{"compound": "NaLa(SO4)2", "space_group": "#2", "method": "DFT-r2SCAN", "hole effective mass along b [m_0]": 2.6, "hole effective mass at 11° from [101] [m_0]": 11}
{"compound": "TlCo3O6", "space_group": "C2/m", "method": "r2SCAN+U", "valence-band hole effective mass at an angle of 6° to the reciprocal axis c* [m_0]": 2.3, "valence-band hole effective mass at an angle of 6° to a [m_0]": 3.4, "hole effective mass along b [m_0]": 4.2}
{"compound": "C12H11ClN4O2", "space_group": "P-1", "method": "r2SCAN+rVV10", "hole effective mass at 9° from [11−1] [m_0]": 1.2, "m_h* (16° from b*) [m_0]": 9.3, "hole mass 26° off the bc-plane normal [m_0]": 42}
{"compound": "Ag2MgInF7 weberite", "method": "DFT-r2SCAN", "hole effective mass along b [m_0]": 26, "effective mass of holes in the a direction [m_0]": 46}
{"compound": "ordered FrI0.25Cl0.75", "space_group": "#65", "method": "r2SCAN+rVV10", "hole effective mass along [001] [m_0]": 1.6, "effective mass of holes in the a direction [m_0]": 9.9, "hole effective mass along b [m_0]": 41}
{"compound": "Ag2Cd3(P2O7)2", "space_group": "#2", "method": "DFT-r2SCAN", "hole effective mass at 4° from [01−1] [m_0]": 2.0, "hole effective mass at 8° from [011] [m_0]": 17}
{"compound": "Mn2O(PO4)2", "space_group": "#62", "method": "r2SCAN+U", "hole effective mass along b [m_0]": 4.1, "hole effective mass along [001] [m_0]": 26}
{"compound": "CeIn2WO8", "space_group": "#65", "method": "DFT-r2SCAN", "effective mass of holes in the a direction [m_0]": 0.42, "hole effective mass along [001] [m_0]": 3.9, "hole effective mass along b [m_0]": 24}
{"compound": "Ba6Ge2NF", "space_group": "#14", "method": "r2SCAN+rVV10", "valence-band hole effective mass at an angle of 18° to a [m_0]": 0.63, "valence-band hole effective mass at an angle of 18° to the reciprocal axis c* [m_0]": 0.92, "hole effective mass along b [m_0]": 1.0}
{"compound": "Mg8Mn3O11", "space_group": "#166", "method": "r2SCAN+U", "m_h (∥ ab) [m_0]": 6.0}
{"compound": "GePS", "space_group": "#52", "method": "r2SCAN+rVV10", "hole effective mass along [001] [m_0]": 0.66, "hole effective mass along b [m_0]": 0.73, "effective mass of holes in the a direction [m_0]": 1.0}
{"compound": "Ca6N3IBr2", "space_group": "#164", "method": "DFT-r2SCAN", "m_h (∥ ab) [m_0]": 3.4, "hole effective mass along [001] [m_0]": 46}